Computed values

cubic La3In2Ga3O12 (space group Ia-3d) | r2SCAN | energy above hull: 0.0 meV/atom | cohesive energy: 5.67 eV/atom | density: 6.39 g/cm³